Within r²SCAN, PdPt3Y4 (Pmm2) is found to have a Drude plasma energy ħΩ_p of 4.49 eV, a root-mean-square Fermi velocity of 5.15 ×10⁵ m/s, an electrical resistivity times electron MFP of 13.5 ×10⁻¹⁶ Ω m², a minimum plasma energy ħω_p of 3.14 eV, a plasma frequency along the direction where it is highest of 5.32 eV and a resistivity scaling figure of merit ρλ for the best axis of 9.85 ×10⁻¹⁶ Ω m².